With r²SCAN, we obtain for CuRhCa [Imma] a minimum over directions of the r2SCAN phonon-limited resistivity ρ at 300 K of 21.21 μΩ cm.
Calculations on Rh₉La₃SiB₅ [P6̄2m] with r²SCAN yield a minimum over directions of the r2SCAN phonon-limited resistivity ρ at 300 K of 14.03 μΩ cm, a maximum-to-minimum directional resistivity ratio from the r²SCAN functional of 5.25, an electrical resistivity due to phonon scattering at 77 K, calculated with Ziman's formula and the r2SCAN functional of 5.60 μΩ cm, a phonon-limited temperature coefficient of resistivity α (r2SCAN, 300 K) of 0.367 % per K, a Drude relaxation time at 300 K (r2SCAN) of 7.0 fs and a plasma energy ħω_p (r2SCAN) of 4.79 eV.